Q: What does rev-vdW-DF2 give for Al5W (P6_322)?
A: The N(E) within ~0.4 eV of EF is 0.185 states/eV per atom.

Q: What does DFT (r2SCAN) give for Ge substituting for Si at the TiC(111)/4H-SiC(000-1) interface (sheet concentration of 0.76×10¹⁴ atoms/cm²) (remark: an idealized interface; this method failed its lab check on Si and Ge)?
A: The segregation energy E_seg referenced to 4H-SiC bulk (negative = favors interface) is 0.03 eV and the change in electron barrier height upon doping is -0.01 eV.

Q: What does hybrid DFT (HSE06) give for Ca2PN3 (Cmce)?
A: The heat of formation is -1.18 eV per atom.

Task: estimate the r2SCAN+rVV10 result for non-crystalline Al0.49Si0.28Hf0.23O0.823N0.621 (remark: a learned potential made the glass; this method failed its lab check; its conductivities tend to be low).
Answer: AF thermal conductivity at 600 K 1.20 W m-1 K-1

Task: estimate the BSE on r2SCAN result for NdBa2SbO6 (R-3).
Answer: X-ray linear dichroism (XLD) at the oxygen K edge 0.13 Mb and redshift of the first oxygen K-edge peak from the conduction band onset by the Bethe-Salpeter equation 1.4 eV

Task: estimate the hybrid DFT (HSE06) result for a (001) slab of chalcopyrite cadmium germanium arsenide (I-42d) (outermost layer half a plane of As, subsurface CdGe, from the bulk band edges).
Answer: conduction band minimum below the vacuum level 4.68 eV

Q: What does DFT (r2SCAN) give for Ag2PdLa5 (Pbam)?
A: The heat of formation is -0.31 eV per atom.

Task: estimate the DFT (r2SCAN) result for AgAu2Zn6 (C2/m) (remark: elastically unstable).
Answer: elastic constant C44 19.3 GPa, elastic constant C55 25.8 GPa, elastic constant C66 28.4 GPa, elastic constant C15 -5.6 GPa, elastic constant C25 22.9 GPa and elastic constant C35 5.7 GPa

Q: What does HSE06 + spin-orbit coupling give for p-type transport in BaGeTeO6 (P312)?
A: The Seebeck coefficient α for a doping density of 1e+18/cm³ at 300 K is 774 uV/K, the Seebeck coefficient α for a doping density of 1e+19/cm³ at 300 K is 575 uV/K, the Seebeck coefficient α for a doping density of 1e+20/cm³ at 300 K is 378 uV/K and the Seebeck coefficient α for a doping density of 1e+21/cm³ at 300 K is 186 uV/K.

Q: What does r2SCAN+rVV10 give for Bi2BaO4 (C2/m)?
A: The mean atomic volume is 18.8 Å^3/atom.

Task: estimate the DFT (r2SCAN) result for PtMgLa (P-62m).
Answer: electric field gradient Vzz at La -3.27 ×10²¹ V/m², (Vxx − Vyy)/Vzz at the La site 0.61, La quadrupolar coupling constant CQ (absolute value) 16.3 MHz, frequency of the uppermost La NQR line 3.36 MHz, electric field gradient Vzz at Mg 0.86 ×10²¹ V/m² and (Vxx − Vyy)/Vzz at the Mg site 0.25

Task: estimate the DFT (r2SCAN) result for AgMg3Ba2 (R-3m).
Answer: bulk modulus B 25 GPa

Task: estimate the DFT (r2SCAN) result for Ir2ZnSi (Fm-3m).
Answer: first-neighbor distance r(Ir–Si) 2.57 Å and first-neighbor distance r(Ir–Zn) 2.57 Å

Q: What does PET-OMat-S (machine-learned potential) give for In2CuPSe2 (I-4m2)?
A: The bulk modulus B is 55 GPa.

Task: estimate the DFT (r2SCAN) result for V3AsTe3 (P6_3/m).
Answer: rms displacement of V along c at 298 K 0.087 Å, V RMS displacement ⊥ c at 298 K 0.080 Å, rms displacement of As along c at 298 K 0.063 Å, As RMS displacement ⊥ c at 298 K 0.092 Å, rms displacement of Te along c at 298 K 0.081 Å and Te RMS displacement ⊥ c at 298 K 0.085 Å

Q: What does r2SCAN+U give for Ni2LaSr3O8 (Amm2)?
A: The elastic constant C44 is 68.6 GPa, the elastic constant C55 is 68.5 GPa and the elastic constant C66 is 95.6 GPa.

Q: What does r2SCAN+rVV10 give for a (011) slab of TaI2Br2 (Immm)?
A: The surface ionization potential (IP) is 6.04 eV.

Task: estimate the r2SCAN+rVV10 result for BiCe3K4Se8 (R-3m).
Answer: mean atomic volume 30.8 Å^3/atom

Task: estimate the r2SCAN+rVV10 result for R-3m Y2C(0001) on a P-31m SrSb2O6(11-20) substrate (remark: this method failed a lab check: work of separation).
Answer: work of interfacial separation 4.52 J/m2

Q: What does r2SCAN+rVV10 give for BaCaMgSb2 (Cmc21) (at 600 K)?
A: The lattice thermal conductivity (κl) along [100] is 1.3 W m-1 K-1, the lattice thermal conductivity along the b axis is 1.0 W m-1 K-1 and the lattice thermal conductivity along the c axis is 0.82 W m-1 K-1.

Q: What does r2SCAN with HSE06 band edges give for a Mg dopant on a Tb site (Mg_{Tb}) in Tb3WO9B (P6_3) (remark: further charges may be stable; 4f levels left out)?
A: The (+1/0) level relative to the valence band maximum is 1.04 eV, the (+1/0) level's depth below the conduction band minimum is 3.82 eV, the (0/-1) level relative to the valence band maximum is 1.22 eV and the (0/-1) level's depth below the conduction band minimum is 3.64 eV.

Task: estimate the hybrid DFT (HSE06) result for aluminum niobate (AlNbO4) (Cmcm).
Answer: heat of formation -2.85 eV per atom

Q: What does DFT (r2SCAN) give for a (010) slab of Mo3U2Si4 (P2_1/c) (outermost layer UMo, subsurface Si)?
A: The Δz of surface Mo (positive away from the slab center) is -0.38 Å and the Δz of surface U (positive away from the slab center) is 0.14 Å.

Q: What does DFT (r2SCAN) give for MnCo3 (P4/mmm)?
A: The optical reflectivity R at 450 nm is 54 %, the optical reflectivity R at 550 nm is 59 %, the optical reflectivity R at 633 nm is 56 % and the optical reflectivity R at 650 nm is 57 %.

Task: estimate the DFT (r2SCAN) result for KAu(IO3)4 (C2).
Answer: shear modulus G 14.7 GPa, Young's modulus 35.9 GPa, Poisson's ratio (μ) 0.22, mass per unit volume 5.31 g/cm^3, bulk modulus B 20.8 GPa and AU 1.2

Q: What does r2SCAN+rVV10 give for SnPtS (P2_13)?
A: The bulk modulus B is 130 GPa.

Task: estimate the DFT (r2SCAN) result for MgInAlF6 (P312) (at 300 K).
Answer: cutoff frequency for 50% of the phonon heat transport in 100 nm grains 145 1/cm and cutoff frequency for 90% of the phonon heat transport in 100 nm grains 339 1/cm

Task: estimate the DFT (r2SCAN) result for Mg2Pt4Al3 (Cmce).
Answer: mean atomic volume 16.3 Å^3/atom

Q: What does hybrid DFT (HSE06) give for Sr2TeSeV4O16 (C2/m) (under uniaxial strain of +1.5% in the [100] direction)?
A: The calculated minimum direct energy gap is 2.561 eV.

Q: What does DFT-PBEsol give for GaAl4As4Bi (I-4m2)?
A: The mean atomic volume is 24.5 Å^3/atom.

Task: estimate the r2SCAN+rVV10 result for SnSr3N (Pm-3m).
Answer: optical reflectivity R at 450 nm 26 %, optical reflectivity R at 550 nm 20 %, optical reflectivity R at 633 nm 13 % and optical reflectivity R at 650 nm 12 %

Task: estimate the DFT (r2SCAN) result for a-Co62P24B14 (remark: a learned potential made the glass; this method failed its lab check).
Answer: lattice thermal conductivity κL at 300 K 0.79 W m-1 K-1